Calculated properties

* SrPt3In3 in Pmmn: r2SCAN Pt–In nearest-neighbor distance 2.67 Å, Sr–Pt nearest-neighbor distance 3.18 Å
* MgTiCo4 in F-43m: r2SCAN calculated density 6.68 g/cm3
* In3AlN3P in Cm, monoclinic: r2SCAN wavenumber of the lowest-lying optical phonon at the Brillouin zone centre (negative if imaginary) 104.1 cm^-1
* sodium strontium indium chloride (NaSr2InCl6) in R3, rhombohedral: r2SCAN+rVV10 In 5s orbital occupancy per atom 1.9, normalized first moment of the occupied In 5s projected density of states about the VBM -1.87 eV, In 5p orbital occupancy per atom 0.8, Cl 3p orbital occupancy per atom 5.7, normalized first moment of the occupied Cl 3p projected density of states about the VBM -2.47 eV
* ordered In0.875Al0.125P in F-43m, cubic: HSE06 theoretical band gap including spin-orbit coupling 1.67 eV
* silver antimony disulfide in I41/amd, tetragonal: r2SCAN formation energy from the elements -0.2 eV atom⁻¹; vs lab value: AgSbS2 (phase not stated): formation enthalpy = -103 kJ/mol, or -0.267 eV/atom (298 K, EMF)
* NiRh2Zn in P4/mmm: r2SCAN ω_p 4.85 eV, Fermi-surface rms average of v_F 4.18 ×10⁵ m/s, ρλ 9.42 ×10⁻¹⁶ Ω m², minimum plasma frequency 4.38 eV, ω_p,max 5.67 eV, resistivity × MFP along the best axis 6.79 ×10⁻¹⁶ Ω m²
* D019 YMg3: r2SCAN density of states at the Fermi level 0.77 per eV per atom